Computed values

HfSi2(010)/Si(001) interface with As substituted for Si, 1.69×10¹⁴ per cm²; DFT-HSE06 (remark: the contact is strongly strained; an idealized interface; the same calculation in r2SCAN failed its lab check); segregation energy relative to bulk silicon -0.80 eV; ΔE_seg (HfSi2 bulk → interface) 0.00 eV; transfer energy from bulk Si to bulk HfSi2 -0.81 eV
Ni6IrZn in P4/mmm; DFT-r2SCAN; formation energy per atom -0.06 eV/atom
YAuGe in P63mc; DFT-r2SCAN; formation energy per atom -0.92 eV/atom
Sc12Co6Rh in Im-3; DFT-r2SCAN; TC 192 K; mean-field ordering temperature 274 K; Weiss temperature θW 274 K
MgPd5In2 in I4/mmm; DFT-r2SCAN; ħω_p 6.11 eV; RMS Fermi velocity 8.39 ×10⁵ m/s; interconnect figure of merit ρλ 11.5 ×10⁻¹⁶ Ω m²; lowest plasma frequency ωp 5.04 eV; largest principal value of ωp 6.58 eV; product of resistivity and electron mean free path along the most favourable axis 9.77 ×10⁻¹⁶ Ω m²
FrLi2I3 in P-4m2; r2SCAN+rVV10; NN Li–I separation 2.75 Å; NN Fr–I separation 3.95 Å
BaMgTe2O7 in Ama2, electrons; HSE06 + spin-orbit coupling; (S²σ/τ)_max at T = 300 K 8.8 ×10¹⁰ W/(m K² s); (S²σ/τ)_max at T = 600 K 17 ×10¹⁰ W/(m K² s); (S²σ/τ)_max at T = 900 K 24 ×10¹⁰ W/(m K² s)
amorphous Ge14Se65S21; r2SCAN+rVV10 (remark: a learned potential made the glass); volumetric mass density 3.726 g/cc; E-modulus 10.645 GPa; ⟨CN⟩ 2.280; mean bond length 2.318 Å; formation energy per atom (E_form) -0.040 eV/atom
GeRu2O7 in Fmmm; r2SCAN+rVV10; V/N 13.0 Å³/atom
TiTaSn4 in I4/mcm, 119Sn Mössbauer spectrum; DFT-r2SCAN; isomeric shift of Sn referred to CaSnO3 or SnO2 2.05 mm/s; Sn quadrupole splitting 1.94 mm/s; electric field gradient Vzz at Sn -22.8 ×10²¹ V/m²; Sn quadrupolar asymmetry parameter ηQ 0.41
BiSnBS4 in P21, vacancy on the B sublattice; r2SCAN+rVV10 with HSE06 band edges; (-1/+1) level relative to the valence band maximum 0.74 eV; (-1/+1) level's depth below the conduction band minimum 1.31 eV; (-3/-1) level relative to the valence band maximum 1.09 eV; (-3/-1) level's depth below the conduction band minimum 0.96 eV
Ti2TaMo3 in Cmmm; PET-OMAD-S (machine-learned potential); bulk modulus B 176 GPa
Cs3Y3PuSe8 in R-3m; r2SCAN+rVV10; electric field gradient Vzz at Cs -12.8 ×10²¹ V/m²; Cs quadrupolar asymmetry parameter ηQ 0.45; magnitude of the Cs quadrupole coupling constant 1.06 MHz; frequency of the uppermost Cs NQR line 0.223 MHz; electric field gradient Vzz at Y 1.90 ×10²¹ V/m²; Y quadrupolar asymmetry parameter ηQ 0.19
Mn3Fe2Ge3 in P63/mcm; DFT-r2SCAN; V/N 13.7 Å³/atom
Y5Pd2 in C2/c; DFT-r2SCAN; ħω_p 1.78 eV; RMS Fermi velocity 1.69 ×10⁵ m/s; interconnect figure of merit ρλ 28.0 ×10⁻¹⁶ Ω m²; lowest plasma frequency ωp 1.64 eV; largest principal value of ωp 1.94 eV; product of resistivity and electron mean free path along the most favourable axis 24.4 ×10⁻¹⁶ Ω m²
ordered ZnSe0.75S0.25 in I-42m, temperature: 300; derived from AMSET without the carriers' screening of phonons (r2SCAN's bands fitted to HSE06's, with spin-orbit coupling), and from the phonons' Boltzmann equation (r2SCAN+rVV10); zT_max (n-type, 300 K, calculated κ_lat) 0.005